{"compound": "double perovskite calcium orthotellurate", "system": "(10-1) surface", "method": "r²SCAN", "surface energy [J/m2]": 1.41}
{"compound": "Li4BaBi2", "space_group": "R-3m", "system": "(10-10) surface, 7.0 Å film", "method": "HSE06", "remark": "doubtful: it includes the strain energy of another functional's geometry", "surface energy [J/m2]": 0.69}
{"compound": "ZnIn2SiN4", "space_group": "I-42m", "system": "(101) surface", "method": "r²SCAN", "surface energy [J/m2]": 1.99}
{"compound": "Lu8Y7ScO24", "space_group": "P-3m1", "system": "(11-20) surface", "method": "r²SCAN", "surface energy [J/m2]": 1.34}
{"compound": "Ga3BO6", "space_group": "Pnma", "system": "(011) surface", "method": "r²SCAN", "surface energy [J/m2]": 1.43}
{"compound": "Li2MgO2", "space_group": "Ibca", "system": "(101) surface", "method": "r²SCAN", "surface energy [J/m2]": 1.22}
{"compound": "InSb2S4F", "space_group": "C2/m", "system": "(20-1) surface, S-terminated, with Sb beneath", "method": "r²SCAN+rVV10", "surface energy [J/m2]": 0.35}
{"compound": "CsYbI3", "space_group": "Pnma", "system": "(001) surface, thickness t = 8.3 Å", "method": "HSE06", "remark": "doubtful: it includes the strain energy of another functional's geometry", "surface energy [J/m2]": 0.15}